DFT results

Within DFT (r2SCAN), Hf6PtAl2(11-20) surface (P-62m, no. 189) (terminated by 2 Hf, with Hf beneath) is found to have a work function Φ of 3.68 eV.
Within DFT (r2SCAN), CaCu2O4(101) surface (I41/a, no. 88) (terminated by a half layer of Cu, with Ca beneath) is found to have a surface relaxation Δz of the outer Cu atoms (relative to the slab center, outward positive) of -0.33 Å.
Within r2SCAN+rVV10, Ta2NbTe6 (C2/m, no. 12) is found to have a stiffness matrix element C46 of 16.3 GPa.
γ-Ca2GeO4 was studied in DFT (r2SCAN), where its dω_max/dP equals 6.2 cm-1/GPa, its Grüneisen constant of the highest-frequency vibration equals 0.76, its lowest mode Grüneisen parameter γ_i, excluding modes below 50 cm-1 equals -1.3 and its elastic bulk modulus equals 92 GPa.
Within r2SCAN+rVV10, NpPuO6 (P-1) is found to have a spacing between the uppermost valence band and the next one of like spin of 0.51 eV.
Within rigid-ion Morse (force field), SrZnO2 (P3121, no. 152) (remark: without LO-TO splitting) is found to have a maximum zone-center phonon frequency (no LO-TO splitting) of 718 cm⁻¹.
Within r2SCAN shifted to the HSE06 gap, RbPt3AlO8 (Cm) is found to have a long-wavelength refractive index of 2.38, a high-frequency dielectric constant of 5.69, a refractive index at 589 nm of 2.51, a Δn (long-wavelength limit) of 0.187, a birefringence (λ = 589 nm) of 0.210 and an Abbe no. of 13.
Interstitial Sm in Sm2O2(CN2) (P-3m1) was studied in hybrid DFT (HSE06) (remark: further charges may be stable; 4f levels left out), where its (+2/+3) thermodynamic transition level above the valence band edge equals 2.75 eV, its (+2/+3) thermodynamic transition level below the conduction band edge equals 2.30 eV, its (+1/+2) thermodynamic transition level above the valence band edge equals 2.91 eV, its (+1/+2) thermodynamic transition level below the conduction band edge equals 2.14 eV, its (0/+1) thermodynamic transition level above the valence band edge equals 3.84 eV and its (0/+1) thermodynamic transition level below the conduction band edge equals 1.21 eV.
Within r2SCAN+rVV10 with HSE06 band edges, F replacing Te in ZnBeTe2 (Pmn21, no. 31) (Wyck. 2a, frac. coords. 0 0.1 0.38) is found to have a (−1/+1) thermodynamic transition level above the valence band edge of 0.94 eV, a (−1/+1) thermodynamic transition level below the conduction band edge of 1.63 eV, a (−2/−1) thermodynamic transition level above the valence band edge of 2.28 eV, a (−2/−1) thermodynamic transition level below the conduction band edge of 0.29 eV, a (−3/−2) thermodynamic transition level above the valence band edge of 2.50 eV and a (−3/−2) thermodynamic transition level below the conduction band edge of 0.08 eV.
Within r2SCAN+rVV10, Na2Hf(OH)6 (R-3, no. 148) is found to have a hull distance of 11 meV/atom, an energy of cohesion of 4.47 eV atom⁻¹, a ρ_calc of 3.84 g/cm^3 and a DFT+SOC formation energy of -1.800 eV atom⁻¹.
CsMn2GeI8 (C2/m, no. 12) was studied in r2SCAN+U+rVV10, where its electric field gradient V_zz at Cs equals -5.56 ×10²¹ V/m², its Cs-site field-gradient asymmetry parameter equals 0.72, its magnitude of C_Q(Cs) equals 0.461 MHz, its highest zero-field quadrupole resonance frequency of the Cs nuclei equals 0.093 MHz, its electric field gradient V_zz at Mn equals -2.99 ×10²¹ V/m² and its Mn-site field-gradient asymmetry parameter equals 0.56.
Within DFT (r2SCAN), LaCo4Ni (P-6m2, no. 187) is found to have an E_f of 0.02 eV atom⁻¹.